DFT results

At the r²SCAN+rVV10 level, C14H26Cu2N4O10 in P-1 shows a mean Bader effective charge QB of N of -1.13 e, a mean Bader effective charge QB of H of 0.26 e, a mean Bader effective charge QB of Cu of 1.19 e, a mean Bader effective charge QB of C of 0.58 e and a mean Bader effective charge QB of O of -1.26 e.
According to r2SCAN, strontium nitrate in Fdd2 has a mean Bader effective charge QB of Sr of 1.74 e, a mean Bader effective charge QB of N of 0.92 e and a mean Bader effective charge QB of O of -0.60 e.
According to r2SCAN, Sr11Re4O24 in I41/a has a mean Bader effective charge QB of Sr of 1.63 e, a mean Bader effective charge QB of Re of 2.96 e and a mean Bader effective charge QB of O of -1.24 e.